r2SCAN+rVV10 gives tetragonal La3ZnN (space group P4/mbm, no. 127) a number of electrons in occupied 2p states per N atom of 3.9 and an occupied N 2p band centre relative to E_F of -3.00 eV.